Simulation summary

LiMg2 (P-62m)
functional: MEAM (force field)
unit cell volume (Z = 2): 131.9 Å³

SrSiHF7 (P1, #1)
functional: r2SCAN
unit cell volume: 133.3 Å³
number of formula units Z: 1

LaIrC (P213)
functional: r2SCAN
unit cell volume (Z = 4): 202.7 Å³

C7H4EuO5P (Pna21)
functional: r2SCAN+rVV10
unit cell volume (72 atoms): 797.8 Å³
volume per atom: 11.08 Å³